compound & space group & case & theory & result \\
\hline
Ag$_2$CdSnTe$_4$ & I-4 & temperature: 300 & Boltzmann equation in r2SCAN & average lattice thermal conductivity at 300 K from the Boltzmann transport equation with r2SCAN 1.37 W m-1 K-1; lowest principal lattice thermal conductivity at 300 K from the phonon Boltzmann equation with r2SCAN force constants 1.33 W m-1 K-1; lattice thermal conductivity anisotropy ratio κ$_{max}$/κ$_{min}$ at 300 K (BTE, r2SCAN) 1.08; ⟨Γ/ω⟩ (phonon BTE, r2SCAN, 300 K) 5.64 %; fractional contribution of intermode tunnelling to κ$_{ph}$ at T = 300 K from the phonon Boltzmann equation in r2SCAN 6.29 % \\
PtSbAs & Pca2$_1$ & temperature: 300 & Boltzmann equation in r2SCAN & average lattice thermal conductivity at 300 K from the Boltzmann transport equation with r2SCAN 17.46 W m-1 K-1; lowest principal lattice thermal conductivity at 300 K from the phonon Boltzmann equation with r2SCAN force constants 17.04 W m-1 K-1; lattice thermal conductivity anisotropy ratio κ$_{max}$/κ$_{min}$ at 300 K (BTE, r2SCAN) 1.05; ⟨Γ/ω⟩ (phonon BTE, r2SCAN, 300 K) 0.28 %; fractional contribution of intermode tunnelling to κ$_{ph}$ at T = 300 K from the phonon Boltzmann equation in r2SCAN 0.29 % \\
NaReN$_2$ & P6$_3$/mmc & temperature: 300 & Boltzmann equation in r2SCAN & average lattice thermal conductivity at 300 K from the Boltzmann transport equation with r2SCAN 69.90 W m-1 K-1; lattice thermal conductivity along the least conductive direction at 300 K (r2SCAN) 8.95 W m-1 K-1; lattice thermal conductivity anisotropy κ$_{max}$/κ$_{min}$ at 300 K (r2SCAN) 11.2; mode-averaged phonon linewidth normalized by frequency at 300 K with the r2SCAN meta-GGA 0.5 %; fractional contribution of intermode tunnelling to κ$_{ph}$ at T = 300 K from the phonon Boltzmann equation in r2SCAN 0.10 % \\
wurtzite-stannite copper cadmium germanium sulfide & Pmn2$_1$ & temperature: 300 & Boltzmann equation in r2SCAN+rVV10 & average lattice thermal conductivity at 300 K from the Boltzmann transport equation with r2SCAN 4.43 W m-1 K-1; lattice thermal conductivity along the least conductive direction at 300 K (dispersion-corrected r2SCAN) 3.69 W m-1 K-1; r2SCAN+rVV10 anisotropy ratio (max/min) of the lattice thermal conductivity at 300 K 1.34; mode-averaged phonon linewidth normalized by frequency at 300 K in r2SCAN with van der Waals corrections 2.3 %; fractional contribution of intermode tunnelling to κ$_{ph}$ at T = 300 K from the phonon Boltzmann equation in r2SCAN 2.83 % \\
PbDyBi3Si3O13 & P3 & temperature: 300 & Boltzmann equation in r2SCAN & average lattice thermal conductivity at 300 K from the Boltzmann transport equation with r2SCAN 0.80 W m-1 K-1; lowest principal lattice thermal conductivity at 300 K from the phonon Boltzmann equation with r2SCAN force constants 0.71 W m-1 K-1; lattice thermal conductivity anisotropy ratio κ$_{max}$/κ$_{min}$ at 300 K (BTE, r2SCAN) 1.19; mode-averaged phonon linewidth normalized by frequency at 300 K with the r2SCAN meta-GGA 6.7 %; proportion of the phonon thermal conductivity due to interband tunnelling at 300 K in r2SCAN 69 % \\
CdZn$_2$I$_6$ & Fdd2 & temperature: 300 & Boltzmann equation in r2SCAN+rVV10 & average lattice thermal conductivity at 300 K from the Boltzmann transport equation with r2SCAN 0.20 W m-1 K-1; lowest principal lattice thermal conductivity at 300 K from the phonon Boltzmann equation with r2SCAN force constants 0.15 W m-1 K-1; lattice thermal conductivity anisotropy ratio κ$_{max}$/κ$_{min}$ at 300 K (BTE, r2SCAN) 1.72; mode-averaged phonon linewidth normalized by frequency at 300 K in r2SCAN with van der Waals corrections 6.3 %; coherence fraction κ$_C$/(κ$_P$ + κ$_C$) at 300 K in vdW-corrected r2SCAN 45 % \\